Simulation summary

compound & symmetry & system & method & remark & result \\
\hline
monoclinic CsSnSb(010) & C2/m & film 8.9 angstroms in thickness & r2SCAN+SOC & - & VBM depth below vacuum 3.61 eV \\
monoclinic NaMn$_5$Br$_{12}$ & C2/m & - & r2SCAN+U+rVV10 & - & effective mass of holes in the [101] direction 16 mₑ; hole eff. mass (b direction) 36 mₑ; hole mass 24° off the bc-plane normal 40 mₑ \\
Cu2As2O7 & C2/m & - & r2SCAN & has imaginary modes; without LO-TO splitting & highest optical phonon frequency at Γ 957 cm-1 \\
rhombohedral KInAl$_2$Cl$_8$ & R$\bar{3}$ & - & r2SCAN + SOC & - & hole-band spin splitting 0.00 meV; linear spin-splitting coefficient for holes 0.00 eV Å; spin splitting Δ$_{CB}$ 0.00 meV; conduction-band spin-splitting constant α 0.00 eV Å \\